{"formula": "TiTa2Al2", "sg": "P4/mbm", "xc": "HSE06 hybrid DFT", "unit cell volume [Å³]": 166.8, "number of formula units Z": 2}
{"formula": "ScAsO4", "sg": "Cmmm", "xc": "DFT-LDA", "unit cell volume (12 atoms) [Å³]": 124.4}
{"formula": "cubic CdS", "sg": "F-43m", "xc": "r2SCAN meta-GGA", "conventional cell volume (Z = 4) [Å³]": 202.4}
{"formula": "antifluorite Li2Te", "sg": "Fm-3m", "xc": "PBEsol+D3", "conventional cell volume [Å³]": 262.0, "number of formula units Z": 4}
{"formula": "Ti4WC4N", "sg": "R-3m", "xc": "DFT (PBEsol)", "volume of the conventional unit cell (hexagonal axes, Z = 3) [Å³]": 294.8}
{"formula": "Ir8Pd", "sg": "I4/mmm", "xc": "PET-MAD-S 1.6 (machine-learned potential)", "cell volume (18 atoms) [Å³]": 257.9}
{"formula": "Cs2Li3I5", "sg": "C2/m", "xc": "r2SCAN meta-GGA", "unit-cell volume [Å³]": 790.0, "number of formula units Z": 2}
{"formula": "BaLaO2", "sg": "P21/m", "xc": "r2SCAN meta-GGA", "volume of the conventional unit cell (80 atoms) [Å³]": 1826}
{"formula": "YFeGe", "sg": "Cmcm", "xc": "r2SCAN meta-GGA", "unit-cell volume [Å³]": 230.8, "number of formula units Z": 4}
{"formula": "MnCoRuSn", "sg": "Pmmm", "xc": "OFR2", "unit-cell volume (Z = 1) [Å³]": 55.89, "volume per atom [Å³]": 13.97}
{"formula": "WS3", "sg": "P4/ncc", "xc": "DFT (PBEsol)", "volume of the unit cell [Å³]": 385.7, "number of formula units Z": 4}
{"formula": "Tl2WO6", "sg": "P21/c", "xc": "r2SCAN meta-GGA", "cell volume [Å³]": 472.0, "number of atoms in the cell": 36}
{"formula": "rock salt PuSb", "xc": "TM", "unit cell volume [Å³]": 233.9, "number of atoms in the cell": 8, "volume per atom [Å³]": 29.24}
{"formula": "alpha-LiBO2", "xc": "r2SCAN meta-GGA", "unit-cell volume [Å³]": 148.2, "number of atoms in the cell": 16}
{"formula": "chalcopyrite AuInTe2", "xc": "HSE06 hybrid DFT", "volume of the conventional unit cell [Å³]": 531.5, "number of formula units Z": 4}
{"formula": "ScAl2BiO6", "sg": "R3", "xc": "SCAN", "unit cell volume (hexagonal axes) [Å³]": 310.5, "number of atoms in the cell": 30}